Computed values

Q: What does r²SCAN+rVV10 give for MnS₂ (manganese disulfide) (space group P3̄m1, trigonal) (300 K)?
A: The median mean free path of heat-carrying phonons is 72 nm, the median v_g of heat-carrying phonons is 3.2 km s⁻¹ and the τ_median of heat-conducting phonons is 18 ps.

Task: estimate the DFT-r2SCAN result for CsCl-type CaTl (space group Pm3̄m, cubic).
Answer: mean Bader charge on calcium atoms 1.33 e and mean Bader charge on thallium atoms -1.33 e

Task: estimate the r²SCAN+rVV10 result for amorphous Si₀.₈₆Mg₀.₁₄O₀.₄₈N₀.₉₂ (remark: a learned potential made the glass).
Answer: mass per unit volume 2.878 g/cm³, elastic modulus 180.126 GPa, average number of nearest neighbors per cation 4.124, average nearest-neighbor bond length 1.783 Å and formation energy per atom -1.661 eV per atom

Task: estimate the DFT-r2SCAN result for Ti₈MnAl₂ (space group Immm, orthorhombic).
Answer: G-modulus 64.3 GPa, Young's modulus E 162 GPa, ν 0.26, crystal density 4.52 g/cm³, inverse volume compressibility 111 GPa and universal elastic anisotropy index 0.18

Q: What does DFT-r2SCAN give for LaPd₆Sb₃ (space group P1, triclinic)?
A: The ΔE_f is -0.58 eV per atom.

Q: What does r²SCAN+rVV10 give for a TbZn(111) [Pm3̄m]/SiO₂(101) [I4̄2d] junction?
A: The minimum interfacial distance is 2.12 Å.

Q: What does r²SCAN+U give for Pb₃Mn₂V₂SiO₁₂ (space group I4₁/acd, tetragonal)?
A: The ΔE_f is -2.19 eV per atom.

Q: What does DFT-HSE06 give for MnRh2Si (space group Fm-3m)?
A: The D(E) averaged from about 0.2 eV below to about 0.2 eV above E_F is 0.231 states/eV per atom, the spin polarisation near the Fermi level is 87.48 % and the largest local spin magnetic moment μ_spin is 4.093 μ_B.

Q: What does DFT-r2SCAN give for SrFe₂OS₂ (space group Pmmn, orthorhombic)?
A: The volume is 18.7 Å³/atom.

Task: estimate the rVV10 result for ErAu₂ (space group I4/mmm, tetragonal).
Answer: ΔE_f -0.90 eV per atom

Q: What does DFT-HSE06 give for SrCu2Si (space group P63/mmc)?
A: The volume is 20.0 Å³/atom.

Q: What does r²SCAN+rVV10 give for C₁₆H₁₁NO (space group P1̄, triclinic)?
A: The effective mass of holes at an angle of 14° to [111] is 3.8 m_e, the effective mass of holes at an angle of 19° to [111̄] is 7.0 m_e and the effective mass of holes at an angle of 23° to [11̄0] is 20 m_e.